1. Sc2CoCu in P4/mmm: r2SCAN mean Bader charge (Sc) 1.46 e, mean Bader charge (Co) -1.45 e, mean Bader charge (Cu) -1.47 e
2. triclinic C12H15N3O4 in P1, triclinic: r2SCAN+rVV10 mean Bader charge (C) 0.48 e, mean Bader charge (O) -1.18 e, mean Bader charge (N) -1.32 e
3. Mn(SO4)(OH)·2H2O in P21/c: r2SCAN+U+rVV10 mean Bader charge (Mn) 1.95 e, mean Bader charge (H) 0.65 e, mean Bader charge (S) 4.10 e, mean Bader charge (O) -1.33 e
4. monoclinic In3AuIr in P2, monoclinic: r2SCAN mean Bader charge (Ir) -1.18 e, mean Bader charge (Au) -0.73 e, mean Bader charge (In) 0.64 e
5. monoclinic Mo2Bi3YO12 in C2/c, monoclinic: r2SCAN mean Bader charge (Y) 2.28 e, mean Bader charge (Bi) 2.05 e, mean Bader charge (Mo) 2.73 e, mean Bader charge (O) -1.16 e
6. tetragonal WTa2O6 in P42/mnm, tetragonal: r2SCAN+U mean Bader charge (Ta) 2.90 e, mean Bader charge (W) 1.85 e, mean Bader charge (O) -1.28 e
7. orthorhombic InZnYS3 in Cmcm, orthorhombic: r2SCAN mean Bader charge (Y) 2.02 e, mean Bader charge (Zn) 0.84 e, mean Bader charge (In) 0.74 e, mean Bader charge (S) -1.20 e
8. orthorhombic Sr(OH)2·H2O in Pmc21, orthorhombic: r2SCAN+rVV10 mean Bader charge (Sr) 1.65 e, mean Bader charge (O) -1.32 e, mean Bader charge (H) 0.58 e
9. HfNiPdIn in F-43m: r2SCAN mean Bader charge (Hf) 1.65 e, mean Bader charge (Ni) -0.73 e, mean Bader charge (Pd) -1.12 e, mean Bader charge (In) 0.19 e
10. orthorhombic RuAsP in Pmn21, orthorhombic: r2SCAN mean Bader charge (Ru) 0.11 e, mean Bader charge (As) 0.00 e, mean Bader charge (P) -0.11 e
11. tetragonal ordered In0.5Al0.5P in P-4m2, tetragonal: r2SCAN mean Bader charge (In) 0.96 e, mean Bader charge (Al) 2.17 e, mean Bader charge (P) -1.57 e
12. monoclinic ScMnNa2S4 in P2/m, monoclinic: r2SCAN mean Bader charge (Na) 0.86 e, mean Bader charge (Mn) 1.37 e, mean Bader charge (Sc) 1.88 e, mean Bader charge (S) -1.24 e
13. tetragonal RhFeYGe2 in I-4m2, tetragonal: r2SCAN mean Bader charge (Y) 1.73 e, mean Bader charge (Fe) 0.34 e, mean Bader charge (Rh) -0.86 e, mean Bader charge (Ge) -0.61 e
14. tetragonal Bi2Sr3BaO in I4mm, tetragonal: r2SCAN+rVV10 mean Bader charge (Ba) 1.27 e, mean Bader charge (Sr) 1.40 e, mean Bader charge (Bi) -1.97 e, mean Bader charge (O) -1.55 e
15. monoclinic RhMn3Li2O8 in C2/m, monoclinic: r2SCAN+U mean Bader charge (Li) 0.91 e, mean Bader charge (Mn) 1.94 e, mean Bader charge (Rh) 1.35 e, mean Bader charge (O) -1.12 e
16. orthorhombic MgYB in Cmcm, orthorhombic: r2SCAN mean Bader charge (Y) 1.42 e, mean Bader charge (Mg) -0.28 e, mean Bader charge (B) -1.13 e
17. orthorhombic Rh5CoTa2 in Pbam, orthorhombic: r2SCAN mean Bader charge (Ta) 1.54 e, mean Bader charge (Co) 0.05 e, mean Bader charge (Rh) -0.63 e
18. monoclinic ScBiS2 in C2/c, monoclinic: r2SCAN+rVV10 mean Bader charge (Bi) 0.52 e, mean Bader charge (Sc) 1.86 e, mean Bader charge (S) -1.19 e
19. tetragonal Fe2ScP2 in I4/mmm, tetragonal: r2SCAN mean Bader charge (Sc) 1.63 e, mean Bader charge (Fe) 0.02 e, mean Bader charge (P) -0.83 e
20. cubic ordered Hf0.75Ti0.25N in Pm-3m, cubic: r2SCAN mean Bader charge (Hf) 2.09 e, mean Bader charge (Ti) 1.68 e, mean Bader charge (N) -1.99 e
21. hexagonal Mo2Cs3O7Br in P63/mmc, hexagonal: r2SCAN mean Bader charge (Cs) 0.89 e, mean Bader charge (Mo) 2.68 e, mean Bader charge (O) -1.03 e, mean Bader charge (Br) -0.81 e
22. rhombohedral C8H2Mn2O6 in R-3, rhombohedral: r2SCAN+rVV10 mean Bader charge (Mn) 1.55 e, mean Bader charge (H) 0.10 e, mean Bader charge (C) 0.56 e, mean Bader charge (O) -1.30 e
23. hexagonal PtZr6Se2 in P-62m, hexagonal: r2SCAN mean Bader charge (Zr) 0.97 e, mean Bader charge (Pt) -2.53 e, mean Bader charge (Se) -1.65 e
24. BiGaTi2S6 in P21/m: r2SCAN mean Bader charge (Bi) 1.34 e, mean Bader charge (Ga) 1.32 e, mean Bader charge (Ti) 1.73 e, mean Bader charge (S) -1.02 e
25. orthorhombic Ni3Yb2B6 in Cmmm, orthorhombic: r2SCAN mean Bader charge (Yb) 1.60 e, mean Bader charge (Ni) -0.11 e, mean Bader charge (B) -0.48 e
26. MgAg3Sn2 in Cmcm: r2SCAN mean Bader charge (Mg) 1.52 e, mean Bader charge (Ag) -0.54 e, mean Bader charge (Sn) 0.04 e
27. monoclinic MgYCa2Te4 in P2/m, monoclinic: r2SCAN+rVV10 mean Bader charge (Ca) 1.43 e, mean Bader charge (Y) 1.72 e, mean Bader charge (Mg) 1.64 e, mean Bader charge (Te) -1.56 e
28. tetragonal Nb5Ta4Ti in P4/mmm, tetragonal: r2SCAN mean Bader charge (Ti) 0.78 e, mean Bader charge (Ta) -0.13 e, mean Bader charge (Nb) -0.05 e
29. rhombohedral LaSrTeSe in R3m, rhombohedral: r2SCAN+rVV10 mean Bader charge (Sr) 1.42 e, mean Bader charge (La) 1.58 e, mean Bader charge (Te) -1.46 e, mean Bader charge (Se) -1.55 e
30. FeRu5Ga6 in Immm: r2SCAN mean Bader charge (Fe) 0.38 e, mean Bader charge (Ru) -0.65 e, mean Bader charge (Ga) 0.48 e
31. Nb3TeBr3Cl4 in P3m1: r2SCAN+rVV10 mean Bader charge (Nb) 1.50 e, mean Bader charge (Te) -0.38 e, mean Bader charge (Br) -0.56 e, mean Bader charge (Cl) -0.61 e
32. V4WPt5 in P4/mmm: r2SCAN mean Bader charge (V) 1.11 e, mean Bader charge (W) 0.87 e, mean Bader charge (Pt) -1.06 e